Calculated properties

Compound & Symmetry & Theory & Remark & Formation energy [eV/atom] \\
\hline
Mg3Pd4Bi & R-3m & DFT-r2SCAN & - & -0.6 \\
ordered Mg0.25Hg0.75S0.5Se0.5 & R-3m & BEEF-vdW & doubtful: it includes the strain energy of another functional's geometry & -0.3 \\
Li2NbOF5 & Cm & r2SCAN+rVV10 & - & -3.3 \\
CaPb2SnTe3S & Pm & DFT-HSE06 & - & -0.8 \\